Simulation summary

β-Al0.75Ga1.25O3/β-Al1.25In0.25Ga0.5O3 on β-Al1.5Ga0.5O3(−201) by a dielectric-dependent hybrid + spin-orbit coupling (remark: this method failed a lab check: barrier for holes) -> hole barrier from the first layer into the second -0.105 eV